Q: What does DFT (r2SCAN) give for PrMg (#221)?
A: The superconducting temperature at other mu star without 4f moments (0.10) is 1.7 K and the superconducting temperature at other mu star without 4f moments (0.16) is 0.63 K.